Calculated properties

Crystal & Space group & System & Functional & Remark & Electron effective mass m* [m_0] \\
\hline
ZrTe$_{2}$Br$_{5}$ & C2/m, #12 & - & r²SCAN+rVV10 & - & 1.20 \\
Ba2CoGe2O7 & P-421m & - & r²SCAN+U & - & 0.44 \\
MoWO$_{6}$ & P3, #143 & 1 + 1 superlattice & r2SCAN meta-GGA & - & 1.14 \\
RbTlS$_{5}$ & Cm, #8 & - & r2SCAN meta-GGA & - & 1.02 \\
BiInTe$_{3}$ & P2$_{1}$/m, #11 & nanosheet, 1 layer & rVV10 & - & 0.23 \\
Hf2ZrS2Se4 & P3m1 & - & r²SCAN+D3(BJ) & - & 0.63 \\
Na$_{3}$AlCr$_{2}$S$_{6}$ & C2/m, #12 & - & r2SCAN meta-GGA & - & 1.50 \\
NaZnIrH$_{6}$ & F$\bar{4}$3m, #216 & - & r2SCAN meta-GGA & - & 0.65 \\
PbEu$_{2}$I$_{6}$ & R$\bar{3}$m, #166 & - & r²SCAN+rVV10 & - & 0.45 \\
cinnabar-type mercuric oxide & - & +1.5% biaxial strain in the (10-10) plane, other dimensions held & r²SCAN+D4 & - & 1.56 \\
MgSnTeO$_{6}$ & P321, #150 & - & r2SCAN meta-GGA & - & 0.35 \\
CsAuF$_{6}$ (cesium hexafluoroaurate) & R$\bar{3}$, #148 & - & r²SCAN+rVV10+SOC & doubtful: this method may have relaxed the cell to another structure than the given one & 2.50 \\